Within r²SCAN+U, SrPb2CrF8 [#2] is found to have a hole effective mass along a of 3.2 m0.

Within r²SCAN+rVV10, Rb2CeAcS4 [P2/m] is found to have a b-axis hole effective mass of 30 m0.

CsKSiOS2 [#2] was studied in r²SCAN+rVV10, where its hole effective mass at 25° from [1−11] equals 0.95 m0 and its hole effective mass at 7° from [10−1] equals 5.9 m0.

MgPtF6 [#12] was studied in r²SCAN+rVV10, where its hole effective mass at 8° from [10−1] equals 2.8 m0 and its hole effective mass at 8° from [101] equals 3.7 m0.

Within r²SCAN+U+rVV10, K2Tl2MnCl6 [#12] is found to have a b-axis hole effective mass of 2.7 m0, an effective hole mass along a direction tilted 16° from the normal to the a–b plane of 3.0 m0 and an effective hole mass along a direction 16° from the a axis of 17 m0.

Within DFT-r2SCAN, ThCr2Si2-type TlCo2Se2 [#139] is found to have a basal-plane hole effective mass of 1.0 m0 and a hole effective mass along c of 3.6 m0.

Within r²SCAN+rVV10, C8H20Br2CoO6 [#2] is found to have an effective mass of holes at 17° to the bc-plane normal of 12 m0 and a hole effective mass at 2° from the b axis of 14 m0.

Within DFT-r2SCAN, BiMgO3 [R-3] is found to have a basal-plane hole effective mass of 2.7 m0 and a hole effective mass along c of 1.5 m0.

K6OTe2 [#164] was studied in r²SCAN+rVV10, where its basal-plane hole effective mass equals 6.8 m0 and its hole effective mass along c equals 5.7 m0.

La2(HPO3)3·2H2O [P-1] was studied in DFT-r2SCAN, where its effective hole mass along a direction tilted 10° from the normal to the a–b plane equals 6.8 m0 and its hole effective mass at 9° from [1−10] equals 17 m0.

C4H10Cl2N2NiO2 [#14] was studied in r²SCAN+rVV10, where its effective mass of holes at 2° to the c-axis equals 5.0 m0, its b-axis hole effective mass equals 5.8 m0 and its effective mass of holes at 2° to the bc-plane normal equals 46 m0.

Within r²SCAN+rVV10, Li2BeSiTe4 [#82] is found to have a basal-plane hole effective mass of 0.62 m0 and a hole effective mass along c of 0.41 m0.

Cs6Br2Cl3F [C2/m] was studied in r²SCAN+rVV10, where its b-axis hole effective mass equals 4.6 m0, its effective mass of holes at 9° to the c-axis equals 5.3 m0 and its effective mass of holes at 9° to the bc-plane normal equals 12 m0.

Within r²SCAN+U, PbFe2(P2O7)2 [#2] is found to have a hole effective mass at 17° from [10−1] of 2.7 m0, a m_h* (19° from b*) of 5.0 m0 and a hole effective mass at 24° from [101] of 6.3 m0.

Within r²SCAN+rVV10, C20H26N4O6 [#2] is found to have a hole effective mass along a of 1.6 m0.

Within r²SCAN+rVV10, HfNAt [#59] is found to have a hole effective mass along a of 0.13 m0, a hole effective mass along c of 1.3 m0 and a b-axis hole effective mass of 2.7 m0.